DFT results

[r2SCAN] ScZrAuZn in Pmm2: plasma frequency = 2.66 eV, vF,rms = 3.22 ×10⁵ m/s, ρ0 × λ = 24.3 ×10⁻¹⁶ Ω m², lowest Drude plasma frequency = 1.91 eV, largest intraband plasma frequency = 3.35 eV, resistivity × MFP along the best axis = 16.4 ×10⁻¹⁶ Ω m²
[r2SCAN+rVV10] rhombohedral Sb2Te3 in R-3m: average linear thermal expansion coefficient at 300 K = 15.2 ×10⁻⁶ K⁻¹, mean CLTE, 300 K to 1000 K = 15.3 ×10⁻⁶ K⁻¹, coefficient of thermal expansion at 300 K in the full quasiharmonic approximation = 17.7 ×10⁻⁶ K⁻¹, electronic component αe of the coefficient of thermal expansion = -0.1 ×10⁻⁶ K⁻¹, Grüneisen parameter γ at 300 K = 1.04, isochoric temperature derivative of pressure at 300 K = 1.3 MPa/K [experiment: Grüneisen parameter 2.3 (270 K)]
[r2SCAN] Rh4InAs3 in Imm2: occupied As 4s band center relative to the Fermi level = -12.13 eV, n(As 4p) per atom summed over filled states = 3.3, occupied As 4p band center relative to the Fermi level = -4.67 eV
[r2SCAN] Ag₂TeSeS₂ in Cc, No. 9 (remark: signs depend on the cell's orientation): second-order non-linear optical coefficient d13 = 74.1 pm/V, second-order non-linear optical coefficient d33 = -60.8 pm/V, second-order non-linear optical coefficient d32 = -39.6 pm/V, second-order non-linear optical coefficient d31 = -34.2 pm/V, second-order non-linear optical coefficient d11 = -31.9 pm/V, second-order non-linear optical coefficient d12 = 21.8 pm/V
[r2SCAN] TiMo6Co in C2/m, neutral Ti-on-Mo antisite (next to 3 Co, 10 Mo and 1 Ti), 24-atom cell, from the pure elements: energy of formation = -0.76 eV
[r2SCAN] MgGa2TiO6 in R3: ΔE_hull = 55 meV atom⁻¹, atomisation energy per atom = 5.53 eV atom⁻¹, crystallographic density Dx = 5.15 g cm⁻³
[r2SCAN+U] FeErO₃ orthoferrite: elastic stiffness C44 = 87.4 GPa, elastic stiffness C55 = 87.9 GPa, elastic stiffness C66 = 122 GPa
[HSE06] ZrPu₃Li₄Se₈ in R3̄m, No. 166: computed energy gap = 0.00 eV